Computed values

Formula & Space group & Functional & Remark & Net moment [μB/formula unit] \\
\hline
infinite-layer SrCuO$_{2}$ & - & r²SCAN & - & 0.00 \\
PdSe$_{2}$Cl$_{6}$ & P$\bar{1}$ & r2SCAN+rVV10 & - & 0.00 \\
(HF)$_{3}$(NO$_{2}$F) & P1 & rev-vdW-DF2 & - & 0.00 \\
MnFeAl$_{4}$ & P4/mmm & r2SCAN+rVV10 & - & 0.00 \\
Ca$_{2}$Ga$_{3}$ & Fdd2 & BEEF-vdW & - & 0.00 \\
Ni2Rh2O5 & Pnma & r2SCAN+U & - & 0.00 \\
LaMnSi & P4/nmm & r2SCAN+D3(BJ)+SOC & - & 1.96 \\
HoCoC$_{2}$ & Amm2 & r²SCAN & 4f moments left out & 0.00 \\
LiYCl$_{4}$ & I4$_{1}$/a & r2SCAN+D4 & - & 0.00 \\
SrPbP2S6 & P21 & r2SCAN+rVV10 & - & 0.00 \\
Pb$_{3}$SiO$_{5}$ & P1 & r2SCAN+rVV10 & - & 0.00 \\
RuNbO$_{4}$ & I4$_{1}$md & r²SCAN & - & 1.00 \\
EuAu$_{4}$Si$_{2}$ & Cmmm & r²SCAN & - & 0.00 \\
BaPt$_{4}$Se$_{6}$ & C2/m & r²SCAN & - & 0.00 \\
Si$_{3}$S$_{4}$ & P2$_{1}$2$_{1}$2$_{1}$ & r²SCAN & - & 0.00 \\
tungsten dinitride (WN$_{2}$) & P$\bar{6}$m2 & r²SCAN & - & 0.00 \\
Ag$_{2}$Pd$_{3}$O$_{9}$ & Immm & r²SCAN & the magnetic order is undecided & 0.32 \\
YW$_{2}$CoO$_{8}$ & P2 & PBE+U & other calculations of this phase find no net moment & 2.00 \\
trimanganese silicide (Mn$_{3}$Si) & Fm$\bar{3}$m & LDA & in its own antiferromagnetic order & 0.00 \\
Ti$_{2}$Co & Fd$\bar{3}$m & r²SCAN & - & 0.00 \\
TlBiO$_{3}$ & R3c & r²SCAN & - & 0.00 \\
niobium oxytriiodide (NbOI$_{3}$) & P$\bar{4}$2$_{1}$m & r2SCAN+rVV10 & - & 0.00 \\
Zr$_{2}$RhCo & R$\bar{3}$m & GGA-PBEsol & - & 0.00 \\
Fe$_{5}$Co$_{2}$MnNi$_{2}$ & P4/mmm & GGA-PBEsol & another spin order may be lower & 18.85 \\